Calculated properties

We ran GGA-PBEsol on LaCa (space group P4/nmm, #129) and found that its volume per atom is 37.4 A^3/atom.
When BaTaSe3 (space group P21/c) is calculated with r²SCAN+rVV10, the volume per atom is 27.5 A^3/atom.